DFT results

formula, space group, functional, cell volume [Å³], number of atoms in the cell, volume per atom [Å³]
ordered Ba₀.₅Sr₀.₅TiO₃, "Fm-3m, cubic", DFT-PBEsol, 487.7, 40, 12.19